* triclinic Sr₂Hf₃O₈ (space group P1̄): HSE06 unit-cell volume 356.7 Å³, number of atoms in the cell 26, volume per atom 13.72 Å³
* cubic Sn₃N₄ (space group I4̄3d): PBEsol conventional cell volume 409.8 Å³, number of atoms in the cell 28
* orthorhombic Y₂MgCo₂ (space group Immm): r2SCAN conventional cell volume 202.1 Å³, number of atoms in the cell 10, volume per atom 20.21 Å³
* CaCuF4 (space group I4/mcm): CHGNet 0.3.0 (machine-learned potential) unit cell volume (24 atoms) 315.5 Å³